Simulation summary

W17O47 (P2/m) | r2SCAN+U | unit cell volume (Z = 1): 867.8 Å³
Nb-Mo-Ga compound Nb2MoGa2 (P4/mbm) | DFT-PBEsol | cell volume: 159.1 Å³ | number of atoms in the cell: 10